Calculated properties

1. SiS2-type beryllium diiodide: MACE-MPA-0+D3(BJ) (machine-learned potential) volume of the unit cell (Z = 4) 385.8 Å³
2. Mn3Se2Te (space group P3m1): PBEsol volume of the unit cell 272.8 Å³, number of atoms in the cell 12, volume per atom 22.73 Å³
3. KY(SeO3)2 (space group Pnma): r2SCAN volume of the unit cell 670.8 Å³, number of formula units Z 4
4. Cu3AlGa2O6 (space group C2/m): r2SCAN volume of the unit cell (Z = 2) 254.7 Å³
5. Cd6SSeTe4 (space group Cm, monoclinic): r2SCAN volume of the unit cell (24 atoms) 777.1 Å³
6. rock-salt MgSe (space group Fm-3m): PET-OMat-S (machine-learned potential) volume of the unit cell (Z = 4) 167.0 Å³
7. Hg2Mg3S4Se (space group R3m): PET-OMat-S (machine-learned potential) volume of the unit cell (hexagonal axes, 30 atoms) 759.9 Å³
8. η-Ti3N2 (space group R-3m): MACE-MPA-0 (machine-learned potential) volume of the unit cell (hexagonal axes, 15 atoms) 168.7 Å³
9. Al2ScY (space group P4/mmm, tetragonal): r2SCAN volume of the unit cell 84.92 Å³, number of formula units Z 1, volume per atom 21.23 Å³
10. ZrNb2Cl6 (space group P-1): r2SCAN+rVV10 volume of the unit cell (Z = 2) 399.8 Å³, volume per atom 22.21 Å³
11. SrIn3 (space group R-3m): PET-OMat-S (machine-learned potential) (remark: doubtful: it relaxed to a cell whose proportions differ from the given one's by over 8%) volume of the unit cell (hexagonal axes) 371.7 Å³, number of formula units Z 3
12. CoGeHf (space group Pnma, orthorhombic): PBEsol volume of the unit cell (12 atoms) 176.6 Å³, volume per atom 14.71 Å³